Calculations on Ga3 In2 P4 Sb1 in Cm, monoclinic with DFT-LDA yield a hole mass (harmonic mean over directions) of 0.095 m_e. With GGA-PBEsol, we obtain for I6 In2 Zr1 in R-3, rhombohedral (remark: doubtful) a hole mass (harmonic mean over directions) of 0.720 m_e. Calculations on Ca1 Cd1 Mg2 Se1 Te3 in Cmcm, orthorhombic with r²SCAN yield a hole mass (harmonic mean over directions) of 0.395 m_e and an energy relative to the Immm order of 1.724 meV/atom. Calculations on Ag2 Mn1 O6 Te1 in R3, rhombohedral with LAK (remark: doubtful) yield a hole mass (harmonic mean over directions) of 2.103 m_e. With r2SCAN+D3(BJ), we obtain for CBr2Se4 in Pna21 (+1.5% uniaxial strain along [010], other dimensions held) (remark: doubtful: it relaxed to a cell whose proportions differ from the given one's by over 8%) a hole mass (harmonic mean over directions) of 2.808 m_e, an energy relative to the unstrained cell of 0.293 meV/atom and a uniaxial stress, positive in tension of 0.225 GPa. With PBEsol+SOC, we obtain for Br6 Ge1 Rb1 Sb1 in P312, trigonal (remark: doubtful) a hole mass (harmonic mean over directions) of 5.314 m_e. With GGA-PBEsol, we obtain for B2 Pb1 S6 Sr1 in R-3, rhombohedral (remark: doubtful) a hole mass (harmonic mean over directions) of 0.593 m_e. Calculations on Cd6 Mg1 S6 Se2 Zn1 in Fmm2, orthorhombic with r²SCAN yield a hole mass (harmonic mean over directions) of 0.393 m_e.